Simulation summary

compound	functional	remark	result
amorphous Si–K–Ca–O (24 at.% Si, 8.4 at.% K, 7.6 at.% Ca and 59.9 at.% O)	r2SCAN+rVV10	a learned potential made the glass; the cells have voids	harmonic heat capacity (100 K) 0.318 J/(g K); harmonic heat capacity (150 K) 0.460 J/(g K); harmonic heat capacity (200 K) 0.571 J/(g K); harmonic heat capacity (250 K) 0.660 J/(g K); harmonic heat capacity (300 K) 0.732 J/(g K); harmonic heat capacity (400 K) 0.838 J/(g K)
amorphous Zr–Bi–Ti–O (17.9 at.% Zr, 14.3 at.% Bi, 3.6 at.% Ti and 64.3 at.% O)	r2SCAN+rVV10	a learned potential made the glass	harmonic heat capacity (100 K) 0.153 J/(g K); harmonic heat capacity (150 K) 0.223 J/(g K); harmonic heat capacity (200 K) 0.275 J/(g K); harmonic heat capacity (250 K) 0.313 J/(g K); harmonic heat capacity (300 K) 0.340 J/(g K); harmonic heat capacity (400 K) 0.373 J/(g K)
amorphous Si–Mg–O–N (31.1 at.% Si, 12.7 at.% Mg, 19.1 at.% O and 37.1 at.% N)	r2SCAN+rVV10	a learned potential made the glass	harmonic heat capacity (100 K) 0.211 J/(g K); harmonic heat capacity (150 K) 0.376 J/(g K); harmonic heat capacity (200 K) 0.521 J/(g K); harmonic heat capacity (250 K) 0.644 J/(g K); harmonic heat capacity (300 K) 0.746 J/(g K); harmonic heat capacity (400 K) 0.894 J/(g K)
amorphous Ta–Si–Al–Ti–O (16 at.% Ta, 6 at.% Si, 4.7 at.% Al, 4.7 at.% Ti and 68.6 at.% O)	r2SCAN+rVV10	a learned potential made the glass	harmonic heat capacity (500 K) 0.471 J/(g K); harmonic heat capacity (600 K) 0.492 J/(g K)
amorphous In79W13Si8 oxide	r2SCAN+rVV10	a learned potential made the glass	harmonic heat capacity (500 K) 0.420 J/(g K); harmonic heat capacity (600 K) 0.434 J/(g K)